DFT results

| crystal | symmetry | case | method | remark | extinction coefficient at 589 nm | extinction coefficient at 193 nm |
|---|---|---|---|---|---|---|
| tetragonal tantalum vanadium oxide Ta₂VO₆ | P4₂/mnm | - | DFT-PBEsol | not the ground state; doubtful: two programs disagree under PBEsol | 0.666 | 1.454 |
| Zn8SeTe7 | Pmm2 | +1.2% shear strain between [100] and [001] | BEEF-vdW | doubtful | 0.259 | 2.490 |